Simulation summary

DFT-r2SCAN predicts that orthorhombic Mg₂CdSeS₂ (space group Cmc2₁) has an Eg at 300 K (r2SCAN+rVV10) of 2.58 eV.